Calculated properties

When Rb₂HoPuTe₄ (rubidium holmium plutonium telluride) [#10] is calculated with r2SCAN+rVV10, the spacing between the uppermost valence band and the next one of like spin is 0.08 eV.

When PdTe₂Se₄ [#65] is calculated with r2SCAN+rVV10, the bulk modulus B0 is 47 GPa.

When SrLaIn₂ intermetallic [#11] is calculated with r2SCAN, the perceptual lightness L* is 76, the CIELAB a* (+ red, − green) is -2, the CIELAB b* is 7 and the C*ab is 7.

We ran HSE06 on CsLiFe₂Br₈ (cesium lithium iron bromide) [#12] and found that its magnitude of the largest Fe magnetic moment within atomic spheres is 3.93 μB and its magnitude of the largest Br magnetic moment within atomic spheres is 0.14 μB.

We ran HSE06 + spin-orbit coupling on electrons in MgAs2 [I4122] and found that its peak relaxation-time-normalized power factor at 300 K with S at least 100 μV K⁻¹ in absolute value is 1.6 ×10¹⁰ W/(m K² s) and its peak relaxation-time-normalized power factor at 600 K with S at least 100 μV K⁻¹ in absolute value is 23 ×10¹⁰ W/(m K² s).

When the (110) ZrNH surface [#216] (film thickness 8.8 Å) is calculated with HISS, the surface electron affinity is 2.4 eV.

We ran r2SCAN+rVV10 with HSE06 band edges on Sn_{In} in AgZnInTe₃ (silver zinc indium telluride) [#8] and found that its PL FWHM (300 K, hole capture, initial charge 0) is 0.25 eV.

We ran r2SCAN on Dy₂CF₂ [#164] (remark: 4f levels left out) and found that its calculated minimum vertical gap between the valence and conduction bands is 1.51 eV.

When Sc₆C₂NS₃ [#12] is calculated with r2SCAN, the 450 nm reflectance is 33 %, the 550 nm reflectance is 35 %, the 633 nm reflectance is 31 % and the 650 nm reflectance is 30 %.

When Au2Pt [Immm] is calculated with r2SCAN, the lowest zone-centre optic mode frequency (negative when imaginary) is 78.83 cm-1, the electron-phonon coupling constant λ is 0.129 and the mean free path of electrons at 300 K is 36.86 nm.

When Li on In's site in K2LiInAs2 [Cmce] (in the growth that favours it most) is calculated with r2SCAN+rVV10 with HSE06 band edges (remark: further charges may be stable), the formation energy ΔEf with the Fermi level at the center of the bandgap is 0.35 eV.

We ran r2SCAN+rVV10 on LiTlThS₃ (lithium thallium thorium sulfide) [#63] and found that its electron effective mass along the a axis is 0.91 m_e, its effective electron mass in the b direction is 1.3 m_e and its conduction-band effective mass along c is 1.9 m_e.